First-principles data

Compound	Space group	Theory	Calculated VBM–CBM gap [eV]
Co2GaGe2	P-3m1	HSE12s+SOC	0.00